Calculated properties

ThGa2 in I41/amd, (112) surface / RPBE (remark: on (112), with the saddle 0.32 eV below the gas) / RPBE activation energy for CO2 dissociation from the gas phase: 0.00 eV